Simulation summary

Au5PtCoFe (Pmm2, no. 25); r2SCAN meta-GGA; cell volume (8 atoms) 128.1 Å³
AlIn5P4Sb2 (P3m1, no. 156); PET-OMAD-S (machine-learned potential); cell volume (12 atoms) 327.2 Å³; volume per atom 27.27 Å³
CrFeF6 (R-3, no. 148); r²SCAN+rVV10; cell volume (hexagonal axes) 277.2 Å³; number of atoms in the cell 24
thortveitite-type indium germanate; revPBE+D3(BJ); cell volume 293.2 Å³; number of atoms in the cell 22
TlH2F8As (C2/m, no. 12); r2SCAN meta-GGA; cell volume 349.9 Å³; number of formula units Z 2
Al5Y2BN8 (P3m1, no. 156); DFT (PBE); cell volume (Z = 1) 189.1 Å³
In2AlNAs2 (P3m1); PET-MAD-S 1.6 (machine-learned potential); cell volume (Z = 1) 131.8 Å³; volume per atom 21.96 Å³
MgSiN2 (R-3m); SOGGA; cell volume (hexagonal axes) 154.2 Å³; number of formula units Z 3; volume per atom 12.85 Å³
MoPt2-type VPt2 (Immm); r2SCAN meta-GGA; cell volume 87.30 Å³; number of formula units Z 2
CuMg3V16O36 (P1); r²SCAN+U; cell volume (Z = 1) 649.0 Å³; volume per atom 11.59 Å³
AlGaY6C2 (P4/mmm, no. 123); DFT (PBEsol); cell volume 223.9 Å³; number of atoms in the cell 10
Sn3Pt2Eu (Cmcm, no. 63); PBE+U; cell volume 550.3 Å³; number of atoms in the cell 24
BiAlNb (Cc, no. 9); PET-OMat-S (machine-learned potential); cell volume 531.9 Å³; number of formula units Z 8
GaCoNiRu (F-43m, no. 216); HSE06 hybrid DFT; cell volume (Z = 4) 200.4 Å³; volume per atom 12.52 Å³
ZnLi2Cu2Au4 (C2/m, no. 12); r²SCAN+SOC; cell volume (18 atoms) 264.7 Å³
IrNi7 (P4/mmm, no. 123); SevenNet-0 (machine-learned potential); cell volume (8 atoms) 91.48 Å³; volume per atom 11.44 Å³
Re2CuNaO8 (I-4, no. 82); r2SCAN meta-GGA; cell volume 353.4 Å³; number of formula units Z 2
CuPdEu2P2 (P-6m2, no. 187); DFT (PBEsol); cell volume (6 atoms) 115.1 Å³
CoInCu2Se4 (I-42m, no. 121); r2SCAN meta-GGA; cell volume (Z = 2) 358.9 Å³
titanium orthosilicate (Cmmm, no. 65); rigid-ion Morse (force field); cell volume (12 atoms) 112.4 Å³
ThLi2GeSeS3 (Pm, no. 6); r2SCAN meta-GGA; cell volume 177.7 Å³; number of atoms in the cell 8; volume per atom 22.21 Å³
Ni4GeSi3 (P21, no. 4); r2SCAN meta-GGA; cell volume (16 atoms) 196.0 Å³
Pt7Pd2 (P-31m); PET-OMat-S (machine-learned potential); cell volume 139.7 Å³; number of formula units Z 1
Pd2Sr2SiP (P-6m2, no. 187); r2SCAN meta-GGA; cell volume 137.0 Å³; number of formula units Z 1; volume per atom 22.84 Å³